First-principles data

* MgPd$_8$Ga$_2$ (C2/m): r²SCAN formation energy relative to the convex hull 30 meV per atom, atomization energy per atom 4.16 eV atom⁻¹, DOS at the Fermi level 0.35 per eV per atom, γ$_{bare}$ 9.1 mJ/(mol K²), density 10.28 g/cc
* amorphous Sn60In26Ga14 oxide: r2SCAN+rVV10 (remark: a learned potential made the glass) phonon entropy at room temperature 2.42 k_B per atom, zero-point vibrational energy 67.3 meV per atom
* WB, (100)-oriented slab, about 10 Å thick, with V for the outermost W: PBEsol+DMFT linear specific heat coefficient γ 4.614 mJ/(mol K²)
* Y$_2$CSe (R3m): r²SCAN constant-volume heat capacity at 50 K 20.8 J/(mol K), constant-volume heat capacity at 100 K 53.6 J/(mol K), constant-volume heat capacity at 200 K 80.4 J/(mol K), constant-volume heat capacity at 298 K 89.6 J/(mol K), constant-volume heat capacity at 600 K 96.8 J/(mol K), constant-volume heat capacity at 1000 K 98.8 J/(mol K)
* NbPt$_4$Se$_8$Te$_2$ (P3m1): PBEsol+DMFT linear specific heat coefficient γ 18.53 mJ/(mol K²)
* RbClO$_3$ (R3m): r²SCAN constant-volume heat capacity at 50 K 40.5 J/(mol K), constant-volume heat capacity at 100 K 63.5 J/(mol K), constant-volume heat capacity at 200 K 81.5 J/(mol K), constant-volume heat capacity at 298 K 93.5 J/(mol K), constant-volume heat capacity at 600 K 112.5 J/(mol K), constant-volume heat capacity at 1000 K 120.0 J/(mol K) [experimental value: heat capacity = 103.2 J/(mol K) (298 K)]
* RaGa$_2$ (P6/mmm): r²SCAN formation energy relative to the convex hull 0.0 meV per atom, atomization energy per atom 2.84 eV atom⁻¹, DOS at the Fermi level 0.61 per eV per atom, γ$_{bare}$ 4.29 mJ/(mol K²), density 6.62 g/cc, formation energy per atom including spin-orbit coupling -0.472 eV atom⁻¹
* MgTe (R$\bar{3}$m): r2SCAN+rVV10 constant-volume heat capacity at 50 K 18.6 J/(mol K), constant-volume heat capacity at 100 K 32.4 J/(mol K), constant-volume heat capacity at 200 K 43.6 J/(mol K), constant-volume heat capacity at 298 K 46.8 J/(mol K), constant-volume heat capacity at 600 K 49.2 J/(mol K), constant-volume heat capacity at 1000 K 49.6 J/(mol K)
* CrSi$_2$ (Fddd): r²SCAN vib. entropy (50 K) 0.6 J/(mol K), vib. entropy (100 K) 6.9 J/(mol K), vib. entropy (200 K) 30.0 J/(mol K), vib. entropy (298 K) 51.6 J/(mol K), vib. entropy (600 K) 98.4 J/(mol K), vib. entropy (1000 K) 135.3 J/(mol K) [experimental value: CrSi2 (P6222): standard entropy = 58.6 J/(mol K) (298 K)]
* Pt$_2$B (Pnnm): r2SCAN, harmonic, at constant volume r2SCAN harmonic phonon heat capacity at 298 K 64.2 J/(mol K)
* Ce6Mg23Sb (Fm-3m): r²SCAN formation energy relative to the convex hull 0.0 meV per atom, atomization energy per atom 2.36 eV atom⁻¹, DOS at the Fermi level 0.71 per eV per atom, γ$_{bare}$ 50.1 mJ/(mol K²), density 3.23 g/cc
* Ca$_4$Au$_3$Ge (Pmm2): r²SCAN formation energy relative to the convex hull 41 meV per atom, atomization energy per atom 3.60 eV atom⁻¹, DOS at the Fermi level 0.48 per eV per atom, γ$_{bare}$ 9.04 mJ/(mol K²), density 6.83 g/cc, formation energy per atom including spin-orbit coupling -0.792 eV atom⁻¹
* MgAu$_2$In (Pmmn): r²SCAN formation energy relative to the convex hull 39 meV per atom, atomization energy per atom 3.15 eV atom⁻¹, DOS at the Fermi level 0.27 per eV per atom, γ$_{bare}$ 2.56 mJ/(mol K²), density 11.89 g/cc, formation energy per atom including spin-orbit coupling -0.416 eV atom⁻¹
* YFe$_6$Ge$_6$ (P6/mmm): r²SCAN formation energy relative to the convex hull 4 meV per atom, atomization energy per atom 4.47 eV atom⁻¹, DOS at the Fermi level 0.41 per eV per atom, γ$_{bare}$ 12.5 mJ/(mol K²), density 7.68 g/cc
* RhNiAl$_2$ (Fm$\bar{3}$m): GGA-PBEsol lowest zone-center optical phonon frequency (negative if imaginary) 168.8 1/cm, isotropically averaged linear thermal expansion coefficient (TEC) at room temperature 10.53 ppm/°C, average Grüneisen parameter at room temperature 1.989, heat capacity at room temperature under constant pressure 92.76 J/(mol K), absolute entropy at 298.15 K 108.40 J/(mol K)
* gamma-Nb$_4$N$_3$ (I4/mmm), -0.75% uniaxial strain along [110]: PBEsol+DMFT linear specific heat coefficient γ 7.644 mJ/(mol K²)